Simulation summary

At the r²SCAN level, Li₄SeO₅ (C2/c) shows a vibrational free energy at 50 K of 80 meV/atom, a vibrational free energy at 100 K of 79 meV/atom, a vibrational free energy at 200 K of 74 meV/atom, a vibrational free energy at 298 K of 62 meV/atom, a vibrational free energy at 600 K of -6 meV/atom and a vibrational free energy at 1000 K of -151 meV/atom.

At the r²SCAN+rVV10 level, K3OCl (Pnma) shows a vibrational free energy at 50 K of 25 meV/atom, a vibrational free energy at 100 K of 19 meV/atom, a vibrational free energy at 200 K of -6 meV/atom, a vibrational free energy at 298 K of -42 meV/atom, a vibrational free energy at 600 K of -196 meV/atom and a vibrational free energy at 1000 K of -459 meV/atom.